Simulation summary

compound	symmetry	system	method	result	expt.
silver orthovanadate	P-1, triclinic	spin-paired calculation	r2SCAN	density 6.40 g/cm³; cohesive energy 4.31 eV/atom	-
CsScCl3 (cesium scandium chloride)	P63/mmc, hexagonal	-	r2SCAN+rVV10	density 3.40 g/cm³; energy above competing phases 4 meV/atom; cohesive energy 4.16 eV/atom	-
sodium manganese dioxide	P21/m, monoclinic	-	r2SCAN+U+rVV10	density 4.22 g/cm³	NaMnO2 (β, Pmmn): density = 4.2 g/cm³
Sr4HgO5	C2	-	r2SCAN	density 6.05 g/cm³; energy above competing phases 42 meV/atom; cohesive energy 4.67 eV/atom	-